[r²SCAN+rVV10 with HSE06 band edges] monoclinic barium tin telluride Ba5SnTe6 (space group C2/m, No. 12), F substituting for Te, on the 8j site with fractional coordinates 0.24, 0.34, 0.74: spectral width of the emission at T = 300 K (h⁺ capture, initial q = 0) = 0.50 eV
[r2SCAN meta-GGA] CaRh3GaGe (space group P-6m2): Ge quadrupolar coupling constant CQ (absolute value) = 42.4 MHz, max. NQR freq. (Ge) = 7.07 MHz